crystal	space group	case	theory	remark	net magnetization [Bohr magnetons per atom]
Nb3WFe8	P3m1, No. 156	-	r2SCAN	-	1.57
YSc2ZnC	P4/mmm	-	r2SCAN	-	0.12
Bi2CoO6	P321, No. 150	-	r2SCAN+U	-	0.00
MgMnPt2	Pmmm, No. 47	pressurized to 3 GPa	HSE06	-	0.00
MnPd8	I4/mmm, No. 139	(110) surface plane, 11.6 Å thin film	PBEsol	-	0.56
Ni6Pt2Sb	P-1	-	r2SCAN	-	0.38
Sc2CoAg	P4/mmm, No. 123	pressurized to 3 GPa	r2SCAN	-	0.16
CoAgCu	C2/m, No. 12	(100) surface plane, 11.9 Å thin film	HSEsol	doubtful: the cells may be in different spin or electronic states, so their differences needn't come from the stated change	0.66
Fe4IrGa	P4/mmm	-	r2SCAN	-	1.94
YAgTa2Te6	Cm	-	r2SCAN+rVV10	-	0.00
Mg5Au2Cd4	C2/m, No. 12	-	r2SCAN	-	0.00
Nb2Fe	I4/mmm	-	PBEsol	-	0.23
K2Cu3(SeO3)4	P-1, No. 2	-	r2SCAN	the magnetic order is undecided	0.05
RbCrF6	R-3, No. 148	-	r2SCAN+U	the magnetic order is undecided	0.12
Sb4Se3	R-3m, No. 166	-	r2SCAN+D4	-	0.00
Ni3Pt4	I4/mmm, No. 139	-	r2SCAN	-	0.61